Computed values

Within DFT (r2SCAN), ordered ZnSe$_{0.5}$S$_{0.5}$ (space group P3m1, no. 156) is found to have a calculated E$_{g}$ of the non-polar reference phase of 1.34 eV.

Pb$_{3}$Zr$_{2}$TiO$_{9}$ (space group P3m1, no. 156) was studied in DFT (r2SCAN), where its calculated E$_{g}$ of the non-polar reference phase equals 2.91 eV.